Calculated properties

Q: What does GGA-PBEsol give for TiCuAg₃Al in Amm2?
A: The unit cell volume (Z = 2) is 183.8 Å³.

Task: estimate the r2SCAN meta-GGA result for LaGaSb2 in C2221.
Answer: unit cell volume (Z = 4) 447.4 Å³

Task: estimate the vdW-DF-cx result for InGeTe3 in R-3.
Answer: unit cell volume (hexagonal axes, 30 atoms) 928.2 Å³

Task: estimate the r2SCAN+rVV10 result for Ca₃Sn₂Se₅ in I4/mmm.
Answer: unit cell volume (20 atoms) 527.0 Å³

Q: What does MACE-MPA-0 (machine-learned potential) give for Y₃PdZn₂ in P4/mmm?
A: The unit cell volume (Z = 1) is 135.1 Å³.

Q: What does GGA-PBEsol give for TiPd₂Zn in I4/mmm (remark: doubtful: it relaxed to a cell whose proportions differ from the given one's by over 8%)?
A: The unit cell volume (Z = 2) is 114.0 Å³ and the volume per atom is 14.25 Å³.

Q: What does GFN1-xTB (tight binding) give for In₂GaAl₃P₆ in Cm?
A: The unit cell volume is 551.9 Å³ and the number of atoms in the cell is 24.

Q: What does GGA-PBEsol give for PbTiO₃ (lead titanate) in C2/m?
A: The unit cell volume is 272.4 Å³, the number of atoms in the cell is 20 and the volume per atom is 13.62 Å³.

Task: estimate the optB88-vdW result for HfTiSe₂Te₂ in Pm.
Answer: unit cell volume (6 atoms) 162.9 Å³

Task: estimate the GGA-PBE result for VF₂ (vanadium(II) fluoride) in P4₂/mnm.
Answer: unit cell volume 76.63 Å³ and number of formula units Z 2

Task: estimate the r2SCAN meta-GGA result for HfTaW₂Mo₄ in P4/mmm.
Answer: unit cell volume 131.3 Å³ and number of atoms in the cell 8

Task: estimate the HSE12+SOC result for CaRuZn₂ in P4/mmm.
Answer: unit cell volume 69.64 Å³, number of atoms in the cell 4 and volume per atom 17.41 Å³

Task: estimate the r2SCAN meta-GGA result for TiSn9O20 in C2/m.
Answer: unit cell volume 716.4 Å³ and number of formula units Z 2

Task: estimate the PET-OMAD-S (machine-learned potential) result for YScSi₂O₇ in C2.
Answer: unit cell volume 266.5 Å³, number of atoms in the cell 22 and volume per atom 12.11 Å³

Task: estimate the GGA-PBEsol result for RbSr3ZnPAs2 in Pmm2.
Answer: unit cell volume 276.3 Å³ and number of atoms in the cell 8

Task: estimate the r2SCAN meta-GGA result for KNaLaAg(BO₃)₂ in P2₁/c.
Answer: unit cell volume 656.2 Å³ and number of atoms in the cell 48